C$_{8}$H$_{8}$NO$_{9}$Pr in P-1 was studied in r2SCAN+rVV10, where its V$_{zz}$ at the N nucleus equals -3.47 ×10²¹ V/m², its N quadrupolar asymmetry parameter η$_{Q}$ equals 0.71, its N NQCC (absolute value) equals 1.71 MHz and its highest nuclear quadrupole resonance frequency of nitrogen equals 1.59 MHz. Cl$_{8}$Fe$_{2}$Fr in C2/m was studied in r2SCAN+U+rVV10, where its V$_{zz}$ at the Fr nucleus equals 10.6 ×10²¹ V/m², its Fr quadrupolar asymmetry parameter η$_{Q}$ equals 0.17, its V$_{zz}$ at the Fe nucleus equals 4.49 ×10²¹ V/m² and its Fe quadrupolar asymmetry parameter η$_{Q}$ equals 0.69. FeNiPtTi in Pmmm was studied in r2SCAN meta-GGA, where its V$_{zz}$ at the Ni nucleus equals 0.70 ×10²¹ V/m², its Ni quadrupolar asymmetry parameter η$_{Q}$ equals 0.50, its Ni NQCC (absolute value) equals 2.75 MHz and its highest nuclear quadrupole resonance frequency of nickel equals 1.43 MHz. LaO$_{6}$Se$_{2}$Tl in C2/c was studied in r2SCAN meta-GGA, where its V$_{zz}$ at the Se nucleus equals -34.9 ×10²¹ V/m² and its Se quadrupolar asymmetry parameter η$_{Q}$ equals 0.20. Within r2SCAN meta-GGA, B$_{2}$CdHfO$_{6}$ in R-3 is found to have a V$_{zz}$ at the Cd nucleus of -2.41 ×10²¹ V/m², a Cd quadrupolar asymmetry parameter η$_{Q}$ of 0.00, a V$_{zz}$ at the Hf nucleus of -7.67 ×10²¹ V/m², a Hf quadrupolar asymmetry parameter η$_{Q}$ of 0.00, a Hf NQCC (absolute value) of 625 MHz and a highest nuclear quadrupole resonance frequency of hafnium of 134 MHz. Cr$_{5}$MoRh$_{6}$ in P2/m was studied in r2SCAN meta-GGA, where its V$_{zz}$ at the Mo nucleus equals -1.40 ×10²¹ V/m², its Mo quadrupolar asymmetry parameter η$_{Q}$ equals 0.38, its Mo NQCC (absolute value) equals 0.744 MHz and its highest nuclear quadrupole resonance frequency of molybdenum equals 0.217 MHz. GeInO$_{6}$Ta in P-31c was studied in r2SCAN meta-GGA, where its V$_{zz}$ at the O nucleus equals 6.63 ×10²¹ V/m², its O quadrupolar asymmetry parameter η$_{Q}$ equals 0.88, its O NQCC (absolute value) equals 4.10 MHz and its highest nuclear quadrupole resonance frequency of oxygen equals 1.11 MHz. Within r2SCAN meta-GGA, F$_{8}$IK$_{3}$ in I4/mmm is found to have a V$_{zz}$ at the I nucleus of -0.092 ×10²¹ V/m², an I quadrupolar asymmetry parameter η$_{Q}$ of 0.00, an I NQCC (absolute value) of 1.53 MHz, a highest nuclear quadrupole resonance frequency of iodine of 0.459 MHz, a V$_{zz}$ at the F nucleus of 13.9 ×10²¹ V/m² and a F quadrupolar asymmetry parameter η$_{Q}$ of 0.02. Within r2SCAN meta-GGA, GeNiTa in Pnma is found to have a V$_{zz}$ at the Ta nucleus of 9.70 ×10²¹ V/m², a Ta quadrupolar asymmetry parameter η$_{Q}$ of 0.31, a Ta NQCC (absolute value) of 744 MHz, a highest nuclear quadrupole resonance frequency of tantalum of 158 MHz, a V$_{zz}$ at the Ni nucleus of 2.15 ×10²¹ V/m² and a Ni quadrupolar asymmetry parameter η$_{Q}$ of 0.46. Within r2SCAN meta-GGA, Ga$_{2}$Mg$_{2}$Sr in I4/mmm is found to have a V$_{zz}$ at the Sr nucleus of 3.48 ×10²¹ V/m², a Sr quadrupolar asymmetry parameter η$_{Q}$ of 0.00, a Sr NQCC (absolute value) of 25.7 MHz, a highest nuclear quadrupole resonance frequency of strontium of 4.28 MHz, a V$_{zz}$ at the Mg nucleus of -0.34 ×10²¹ V/m² and a Mg quadrupolar asymmetry parameter η$_{Q}$ of 0.00. Within r2SCAN+rVV10, SrSn2As2 in R-3m is found to have a V$_{zz}$ at the Sr nucleus of 0.00 ×10²¹ V/m², a V$_{zz}$ at the Sn nucleus of -7.17 ×10²¹ V/m², a Sn quadrupolar asymmetry parameter η$_{Q}$ of 0.00, a V$_{zz}$ at the As nucleus of -6.69 ×10²¹ V/m², an As quadrupolar asymmetry parameter η$_{Q}$ of 0.00 and an As NQCC (absolute value) of 50.3 MHz. Within r2SCAN meta-GGA, SrAuTeO6 in C2 is found to have a V$_{zz}$ at the Sr nucleus of -4.68 ×10²¹ V/m², a Sr quadrupolar asymmetry parameter η$_{Q}$ of 0.30, a Sr NQCC (absolute value) of 34.5 MHz, a highest nuclear quadrupole resonance frequency of strontium of 5.71 MHz and a V$_{zz}$ at the Te nucleus of 6.27 ×10²¹ V/m². Pt$_{4}$Sn$_{12}$Y in Im-3 was studied in r2SCAN meta-GGA, where its V$_{zz}$ at the Y nucleus equals 0.00 ×10²¹ V/m², its V$_{zz}$ at the Sn nucleus equals -10.6 ×10²¹ V/m² and its Sn quadrupolar asymmetry parameter η$_{Q}$ equals 0.63. Within r2SCAN+rVV10, Ge$_{4}$S$_{3}$Se in Pm is found to have a V$_{zz}$ at the Se nucleus of -4.10 ×10²¹ V/m² and a Se quadrupolar asymmetry parameter η$_{Q}$ of 0.10. Within r2SCAN+U, AsBrO$_{2}$V in P2$_{1}$/m is found to have a V$_{zz}$ at the V nucleus of 1.22 ×10²¹ V/m², a V quadrupolar asymmetry parameter η$_{Q}$ of 0.73, a V NQCC (absolute value) of 1.54 MHz, a highest nuclear quadrupole resonance frequency of vanadium of 0.310 MHz, a V$_{zz}$ at the As nucleus of -23.7 ×10²¹ V/m² and an As quadrupolar asymmetry parameter η$_{Q}$ of 0.48. Within r2SCAN meta-GGA, CmSiS$_{3}$ in P2$_{1}$/c is found to have a V$_{zz}$ at the Si nucleus of -3.43 ×10²¹ V/m² and a Si quadrupolar asymmetry parameter η$_{Q}$ of 0.37. H$_{3}$RuSc in Cmc2$_{1}$ was studied in r2SCAN meta-GGA, where its V$_{zz}$ at the Sc nucleus equals 1.78 ×10²¹ V/m², its Sc quadrupolar asymmetry parameter η$_{Q}$ equals 0.64, its Sc NQCC (absolute value) equals 9.47 MHz, its highest nuclear quadrupole resonance frequency of scandium equals 1.94 MHz, its V$_{zz}$ at the Ru nucleus equals 12.0 ×10²¹ V/m² and its Ru quadrupolar asymmetry parameter η$_{Q}$ equals 0.40. CCr$_{2}$Si$_{2}$Y in P4/mmm was studied in r2SCAN meta-GGA, where its V$_{zz}$ at the Si nucleus equals 1.16 ×10²¹ V/m², its Si quadrupolar asymmetry parameter η$_{Q}$ equals 0.00, its V$_{zz}$ at the C nucleus equals 2.66 ×10²¹ V/m² and its C quadrupolar asymmetry parameter η$_{Q}$ equals 0.00. AsLa$_{4}$Se$_{3}$ in Cmmm was studied in r2SCAN+rVV10, where its V$_{zz}$ at the As nucleus equals -0.76 ×10²¹ V/m², its As quadrupolar asymmetry parameter η$_{Q}$ equals 0.10, its As NQCC (absolute value) equals 5.75 MHz and its highest nuclear quadrupole resonance frequency of arsenic equals 2.88 MHz. AuFePSr in P4/nmm was studied in r2SCAN meta-GGA, where its V$_{zz}$ at the P nucleus equals 0.48 ×10²¹ V/m². Within r2SCAN+rVV10, C$_{6}$H$_{6}$AgNO$_{4}$ in P2$_{1}$/c is found to have a V$_{zz}$ at the Ag nucleus of 12.6 ×10²¹ V/m², an Ag quadrupolar asymmetry parameter η$_{Q}$ of 0.84, a V$_{zz}$ at the N nucleus of 3.88 ×10²¹ V/m², a N quadrupolar asymmetry parameter η$_{Q}$ of 0.03, a N NQCC (absolute value) of 1.92 MHz and a highest nuclear quadrupole resonance frequency of nitrogen of 1.45 MHz. Br$_{3}$Ce$_{3}$Ga in Pm-3m was studied in r2SCAN+rVV10, where its V$_{zz}$ at the Ga nucleus equals -0.38 ×10²¹ V/m², its Ga quadrupolar asymmetry parameter η$_{Q}$ equals 0.02, its Ga NQCC (absolute value) equals 1.58 MHz, its highest nuclear quadrupole resonance frequency of gallium equals 0.791 MHz, its V$_{zz}$ at the Br nucleus equals -6.54 ×10²¹ V/m² and its Br quadrupolar asymmetry parameter η$_{Q}$ equals 0.09. Hf$_{3}$Rh$_{2}$Zr in P4/mmm was studied in r2SCAN meta-GGA, where its V$_{zz}$ at the Zr nucleus equals 6.58 ×10²¹ V/m², its Zr quadrupolar asymmetry parameter η$_{Q}$ equals 0.00, its Zr NQCC (absolute value) equals 28.0 MHz, its highest nuclear quadrupole resonance frequency of zirconium equals 8.40 MHz, its V$_{zz}$ at the Rh nucleus equals -2.99 ×10²¹ V/m² and its Rh quadrupolar asymmetry parameter η$_{Q}$ equals 0.00. AuCsS$_{3}$Sn in C2/m was studied in r2SCAN+rVV10, where its V$_{zz}$ at the Cs nucleus equals 6.22 ×10²¹ V/m², its Cs quadrupolar asymmetry parameter η$_{Q}$ equals 0.11, its Cs NQCC (absolute value) equals 0.516 MHz, its highest nuclear quadrupole resonance frequency of cesium equals 0.110 MHz, its V$_{zz}$ at the Sn nucleus equals 13.7 ×10²¹ V/m² and its Sn quadrupolar asymmetry parameter η$_{Q}$ equals 0.76. Cl$_{5}$Cs$_{3}$I$_{2}$Pb$_{2}$ in I4/mmm was studied in r2SCAN+rVV10, where its V$_{zz}$ at the Pb nucleus equals -9.01 ×10²¹ V/m², its Pb quadrupolar asymmetry parameter η$_{Q}$ equals 0.00, its V$_{zz}$ at the I nucleus equals 15.0 ×10²¹ V/m², its I quadrupolar asymmetry parameter η$_{Q}$ equals 0.00, its I NQCC (absolute value) equals 250 MHz and its highest nuclear quadrupole resonance frequency of iodine equals 75.1 MHz. Within r2SCAN meta-GGA, TiV2Ni in P4mm is found to have a V$_{zz}$ at the Ti nucleus of 1.08 ×10²¹ V/m², a Ti quadrupolar asymmetry parameter η$_{Q}$ of 0.00, a Ti NQCC (absolute value) of 6.43 MHz, a highest nuclear quadrupole resonance frequency of titanium of 1.38 MHz, a V$_{zz}$ at the Ni nucleus of -2.11 ×10²¹ V/m² and a Ni quadrupolar asymmetry parameter η$_{Q}$ of 0.00. As$_{3}$NSr$_{6}$ in P2$_{1}$/c was studied in r2SCAN+rVV10, where its V$_{zz}$ at the N nucleus equals 1.23 ×10²¹ V/m², its N quadrupolar asymmetry parameter η$_{Q}$ equals 0.74, its N NQCC (absolute value) equals 0.609 MHz and its highest nuclear quadrupole resonance frequency of nitrogen equals 0.570 MHz. IrTe$_{2}$Y$_{3}$Zr$_{3}$ in P-62m was studied in r2SCAN meta-GGA, where its V$_{zz}$ at the Te nucleus equals -13.6 ×10²¹ V/m² and its Te quadrupolar asymmetry parameter η$_{Q}$ equals 0.00. Within r2SCAN meta-GGA, Ca$_{3}$Pd$_{2}$Sb$_{3}$ in Cmcm is found to have a V$_{zz}$ at the Pd nucleus of 4.12 ×10²¹ V/m², a Pd quadrupolar asymmetry parameter η$_{Q}$ of 0.82, a Pd NQCC (absolute value) of 65.7 MHz and a highest nuclear quadrupole resonance frequency of palladium of 17.9 MHz. Cu$_{2}$HgO in I4$_{1}$/amd was studied in r2SCAN meta-GGA, where its V$_{zz}$ at the Cu nucleus equals -7.67 ×10²¹ V/m², its Cu quadrupolar asymmetry parameter η$_{Q}$ equals 0.10, its Cu NQCC (absolute value) equals 40.8 MHz, its highest nuclear quadrupole resonance frequency of copper equals 20.4 MHz, its V$_{zz}$ at the O nucleus equals 4.35 ×10²¹ V/m² and its O quadrupolar asymmetry parameter η$_{Q}$ equals 0.00. Rh$_{9}$Si$_{2}$Y$_{3}$Zr$_{3}$ in P-62m was studied in r2SCAN meta-GGA, where its V$_{zz}$ at the Y nucleus equals 2.19 ×10²¹ V/m², its Y quadrupolar asymmetry parameter η$_{Q}$ equals 0.66, its V$_{zz}$ at the Zr nucleus equals -3.49 ×10²¹ V/m², its Zr quadrupolar asymmetry parameter η$_{Q}$ equals 0.96, its Zr NQCC (absolute value) equals 14.8 MHz and its highest nuclear quadrupole resonance frequency of zirconium equals 3.95 MHz. GeNiTa$_{2}$ in P2$_{1}$/m was studied in r2SCAN meta-GGA, where its V$_{zz}$ at the Ni nucleus equals -1.82 ×10²¹ V/m², its Ni quadrupolar asymmetry parameter η$_{Q}$ equals 0.71, its Ni NQCC (absolute value) equals 7.15 MHz, its highest nuclear quadrupole resonance frequency of nickel equals 3.86 MHz, its V$_{zz}$ at the Ge nucleus equals 1.68 ×10²¹ V/m² and its Ge quadrupolar asymmetry parameter η$_{Q}$ equals 0.00.